formula	symmetry	theory	result
rhombohedral PtRu2	R-3m	DFT-r2SCAN	volume of the conventional unit cell (hexagonal axes, Z = 6) 254.2 Å³
Ti3B4	Immm	DFT-r2SCAN	volume of the conventional unit cell 135.5 Å³; number of formula units Z 2; volume per atom 9.680 Å³
cubic BaNb2O6Sr	Fm-3m	DFT-PBE	volume of the conventional unit cell 549.2 Å³; number of formula units Z 4
TaO2F	P42/mmc	DFT (LDA)	volume of the conventional unit cell 118.1 Å³; number of atoms in the cell 8
trigonal Al8As4NSb3	P3m1	PET-OMat-S (machine-learned potential)	volume of the conventional unit cell 386.2 Å³; number of formula units Z 1; volume per atom 24.14 Å³
orthorhombic ClGaHgS2	Pca21	r2SCAN+rVV10	volume of the conventional unit cell (Z = 4) 489.8 Å³; volume per atom 24.49 Å³
cubic Cl6Cs2LiTb	Fm-3m	r2SCAN+rVV10	volume of the conventional unit cell 1125 Å³; number of atoms in the cell 40
Ba2PtNiZn6	Fm-3m	SevenNet-l3i5 (machine-learned potential)	volume of the conventional unit cell 917.7 Å³; number of formula units Z 4
orthorhombic WN (tungsten mononitride)	Pnma	DFT-PBEsol	volume of the conventional unit cell (8 atoms) 79.99 Å³
monoclinic ZrO2 (zirconium dioxide)	C2/m	DFT-r2SCAN	volume of the conventional unit cell 356.4 Å³; number of formula units Z 8
tetragonal Ag2AlAu2	I4/mmm	r2SCAN+SOC	volume of the conventional unit cell (10 atoms) 167.3 Å³
tetragonal AgBiOS	P4/nmm	SevenNet-l3i5+D3(BJ) (machine-learned potential)	volume of the conventional unit cell 140.0 Å³; number of formula units Z 2; volume per atom 17.50 Å³
rhombohedral FIrSe	R3m	HSE06+D3	volume of the conventional unit cell (hexagonal axes) 156.2 Å³; number of atoms in the cell 9
orthorhombic BMn2Re	Cmcm	DFT-r2SCAN	volume of the conventional unit cell (Z = 4) 175.4 Å³; volume per atom 10.96 Å³
monoclinic BiLaRb2STe3	Pm	DFT-r2SCAN	volume of the conventional unit cell (Z = 1) 304.5 Å³
monoclinic AsCa2O7V	Cm	DFT-r2SCAN	volume of the conventional unit cell 320.3 Å³; number of formula units Z 2
orthorhombic AgCuPt6Zn	Fmm2	DFT-r2SCAN	volume of the conventional unit cell (Z = 4) 534.6 Å³
orthorhombic GeTi	Cmcm	MACE-MPA-0 (machine-learned potential)	volume of the conventional unit cell (8 atoms) 128.3 Å³
tetragonal Li2O4PTl	I-42m	AM05	volume of the conventional unit cell 201.3 Å³; number of atoms in the cell 16; volume per atom 12.58 Å³
trigonal LaLi3P2	P-3m1	DFT-r2SCAN	volume of the conventional unit cell 107.5 Å³; number of atoms in the cell 6; volume per atom 17.92 Å³
monoclinic K8PSb5	Cm	DFT-PBE	volume of the conventional unit cell 1111 Å³; number of formula units Z 2
Ti4Hf2CN	P-3m1	PET-OMat-S (machine-learned potential)	volume of the conventional unit cell (8 atoms) 121.3 Å³
triclinic F8NaScSn2	P-1	r2SCAN+rVV10	volume of the conventional unit cell 191.9 Å³; number of formula units Z 1
hexagonal CrGeMn	P63/mmc	DFT-PBEsol	volume of the conventional unit cell 71.25 Å³; number of formula units Z 2; volume per atom 11.88 Å³